Pt$_3$Se$_2$ in R32, #155 by r²SCAN => first-neighbor distance r(Pt–Se) 2.52 angstrom
CaPdSeO$_6$ in P312, #149 by r²SCAN => first-neighbor distance r(Se–O) 1.81 angstrom, first-neighbor distance r(Pd–O) 1.99 angstrom, first-neighbor distance r(Ca–O) 2.36 angstrom
Cs$_3$Mo$_4$O$_4$(PO$_4$)$_3$ in P1, #1 by r²SCAN+U => first-neighbor distance r(P–O) 1.53 angstrom, first-neighbor distance r(Mo–O) 1.97 angstrom, first-neighbor distance r(Cs–O) 3.24 angstrom
La$_3$Mg$_7$In$_2$ in R$\bar{3}$m, #166 by r²SCAN => first-neighbor distance r(Mg–In) 2.98 angstrom, d$_{NN}$(Mg–Mg) 3.06 angstrom, first-neighbor distance r(La–In) 3.57 angstrom, first-neighbor distance r(La–Mg) 3.62 angstrom
Rb$_3$U$_2$TiS$_6$ in C2/m, #12 by r²SCAN+rVV10 => first-neighbor distance r(Ti–S) 2.63 angstrom, first-neighbor distance r(U–S) 2.77 angstrom, first-neighbor distance r(Rb–S) 3.25 angstrom
cobalt gallate in P4$_1$22, #91 by r²SCAN+U => first-neighbor distance r(Ga–O) 1.86 angstrom, first-neighbor distance r(Co–O) 2.07 angstrom
Sr$_2$AuO$_3$ in Immm, #71 by r²SCAN => first-neighbor distance r(Au–O) 2.08 angstrom, first-neighbor distance r(Sr–O) 2.42 angstrom
Hf$_2$AuZn$_6$ in P$\bar{3}$m1, #164 by r²SCAN => d$_{NN}$(Zn–Zn) 2.50 angstrom, first-neighbor distance r(Au–Zn) 2.55 angstrom, first-neighbor distance r(Hf–Zn) 2.97 angstrom
ScZr$_4$TiSi$_4$ in P4/m, #83 by r²SCAN => d$_{NN}$(Si–Si) 2.45 angstrom, first-neighbor distance r(Ti–Si) 2.74 angstrom, first-neighbor distance r(Zr–Si) 2.75 angstrom, first-neighbor distance r(Sc–Si) 2.78 angstrom
Rb$_2$PbGeCl$_6$ in P1, #1 by r²SCAN+rVV10 => first-neighbor distance r(Ge–Cl) 2.54 angstrom, first-neighbor distance r(Pb–Cl) 2.77 angstrom, first-neighbor distance r(Rb–Cl) 3.30 angstrom
Cm$_2$MoN$_4$ in Fddd, #70 by r²SCAN => first-neighbor distance r(Mo–N) 1.86 angstrom, closest curium–nitrogen separation 2.39 angstrom
Nb$_2$Mn$_3$Al in P6$_3$/mmc, #194 by r²SCAN => d$_{NN}$(Mn–Mn) 2.41 angstrom, first-neighbor distance r(Mn–Al) 2.54 angstrom, first-neighbor distance r(Nb–Mn) 2.92 angstrom
CrNi$_2$Rh$_5$ in I4/mmm, #139 by r²SCAN => first-neighbor distance r(Ni–Rh) 2.59 angstrom, first-neighbor distance r(Cr–Rh) 2.66 angstrom
La$_3$AgIn in Cmcm, #63 by r²SCAN => first-neighbor distance r(La–Ag) 3.25 angstrom, first-neighbor distance r(La–In) 3.32 angstrom
Li9Ge4 in Cmcm by r²SCAN => d$_{NN}$(Ge–Ge) 2.37 angstrom, first-neighbor distance r(Li–Ge) 2.50 angstrom, d$_{NN}$(Li–Li) 2.60 angstrom
calcium tin oxide in Imma, #74 by r²SCAN => first-neighbor distance r(Sn–O) 2.05 angstrom, first-neighbor distance r(Ca–O) 2.31 angstrom